* C14H8O3 (space group C2/c): r2SCAN+rVV10 energy above hull (E_hull) 193 meV/atom, E_coh per atom 5.62 eV per atom, mass density 1.62 g/cm³